{"formula": "In2Cr2TiS6", "sg": "C2/m", "xc": "r²SCAN shifted to the HSE06 gap", "refractive index n for 589 nm light polarised at 23° to the c axis": 3.95, "index of refraction at 589 nm along a principal axis tilted 20° from b": 4.34, "n(589 nm) at 3° from the a axis": 4.52}
{"formula": "TmAl3(BO3)4", "sg": "R32", "xc": "r2SCAN", "centroid of the Tm-projected phonon DOS [1/cm]": 119, "centroid of the Al-projected phonon DOS [1/cm]": 425, "centroid of the B-projected phonon DOS [1/cm]": 920, "centroid of the O-projected phonon DOS [1/cm]": 556}
{"formula": "Be4TeO7", "sg": "F-43m", "xc": "r2SCAN", "F_vib including zero-point energy at 50 K [meV per atom]": 105, "F_vib including zero-point energy at 100 K [meV per atom]": 104, "F_vib including zero-point energy at 200 K [meV per atom]": 101, "F_vib including zero-point energy at 298 K [meV per atom]": 93, "F_vib including zero-point energy at 600 K [meV per atom]": 42, "F_vib including zero-point energy at 1000 K [meV per atom]": -77}
{"formula": "NiSnO3", "sg": "R-3", "xc": "r2SCAN", "E_form [eV atom⁻¹]": -1.5}
{"formula": "Sc2InAl2N5", "sg": "R-3m", "xc": "r²SCAN0", "calculated electronic band gap [eV]": 3.0}
{"formula": "AgMnPdO4", "sg": "Imma", "case": "at T = 300 K", "xc": "r²SCAN+U", "100 × F_cubic/F_harmonic at classical thermal displacements": 16, "four-phonon share of heat-carrying phonon scattering in per cent": 7, "percentage contribution of tunneling to thermal conductivity": 7}
{"formula": "Fm-3m Au(100) on Pm-3m KZnF3(100)", "xc": "r²SCAN+rVV10", "minimum atom–atom distance between film and substrate [Å]": 2.91, "interface dipole [eV]": -0.0735}
{"formula": "TiCo4Ge3", "sg": "P4/mmm", "xc": "r2SCAN", "volume per atom [Å3/atom]": 12}
{"formula": "TiP", "sg": "P63/mmc", "xc": "r2SCAN", "mass density [g cm⁻³]": 4.23, "energy relative to competing phases [meV per atom]": -177, "energy of cohesion [eV atom⁻¹]": 5.35, "total DOS at the Fermi energy [per eV per atom]": 0.39, "measured": "density = 4.27 g/cm³ (hexagonal, theoretical density)"}
{"formula": "Ba2Ag3Al4Ge", "sg": "P-4m2", "xc": "r2SCAN", "L* value": 80, "CIELAB red-green coordinate a*": 4, "b*": 7, "CIELAB chroma": 8}
{"formula": "matlockite (PbClF)", "xc": "r2SCAN", "bulk elastic modulus [GPa]": 54}
{"formula": "chalcopyrite ZnSiP2", "sg": "I-42d", "case": "at 300 K", "xc": "r2SCAN", "100 × F_cubic/F_harmonic at classical thermal displacements": 16, "four-phonon share of heat-carrying phonon scattering in per cent": 6, "percentage contribution of tunneling to thermal conductivity": 1}
{"formula": "BaLa2Se4", "sg": "I-42d", "case": "(211) facet", "xc": "r2SCAN", "E_surf [J/m²]": 0.6}
{"formula": "MgRu2O6", "sg": "P42/mnm", "case": "(110) facet, terminated by 2 O, with O beneath, from the bulk band edges", "xc": "r2SCAN", "surface electron affinity χ [eV]": 6.4}
{"formula": "Ba6N3Br2Cl", "sg": "C2/m", "xc": "r²SCAN + spin-orbit coupling", "SOC-induced valence-band spin splitting [meV]": 0.00, "valence-band spin-splitting constant [eV Å]": 0.00, "spin splitting of the conduction band [meV]": 0.00, "spin-splitting strength α in the conduction band [eV Å]": 0.00}
{"formula": "BaLu2Si3O10", "sg": "P21/m", "xc": "r2SCAN", "bulk elastic modulus [GPa]": 109}